* Ca5In2Bi6 (Pbam): r2SCAN+rVV10 DOS at EF with SOC 0.15 per eV per atom